Computed values

r²SCAN+rVV10 run on MgHgTe2 [I-42d] finished: cell volume (16 atoms) = 544.3 Å³
r2SCAN run on IrCu5 [R32] finished: cell volume (hexagonal axes) = 217.3 Å³, number of atoms in the cell = 18
r2SCAN run on ZnCdS2 [Pm] finished: cell volume (16 atoms) = 357.2 Å³
r2SCAN run on CeRuAsO [P4/nmm] finished: cell volume = 137.4 Å³, number of formula units Z = 2, volume per atom = 17.18 Å³
r2SCAN run on SnSi2 [C2/m] finished: cell volume (12 atoms) = 293.6 Å³, volume per atom = 24.47 Å³
r²SCANh run on Hf5Zr15O37S [P1] finished: cell volume = 713.4 Å³, number of atoms in the cell = 58
PBE run on TiNbOs2 [Fm-3m] finished: cell volume (Z = 4) = 248.3 Å³
r2SCAN run on Al [P6/mmm] finished: cell volume = 18.27 Å³, number of atoms in the cell = 1
r²SCAN+D4 run on (SBr2Cl)(SO3Br) [P-1] finished: cell volume = 465.7 Å³, number of formula units Z = 2, volume per atom = 25.87 Å³
SevenNet-l3i5 (machine-learned potential) run on Pd3Sn [I4/mmm] finished: cell volume (Z = 2) = 131.7 Å³
r²SCAN+rVV10 run on CuC2O4·2H2O [C2/m] finished: cell volume = 259.0 Å³, number of formula units Z = 2, volume per atom = 9.960 Å³
HSE06 run on FeBiTe [P2_1/c] finished: cell volume (12 atoms) = 255.8 Å³
r2SCAN run on fcc Co finished: cell volume (4 atoms) = 43.30 Å³
PBE run on CuCrO2 [C2/m] finished: cell volume (Z = 2) = 88.59 Å³
HSE06 run on In2CaGe [Fm-3m] finished: cell volume = 414.8 Å³, number of formula units Z = 4
HSE06 run on Zn2PCl [Pna2_1] finished: cell volume = 365.4 Å³, number of atoms in the cell = 16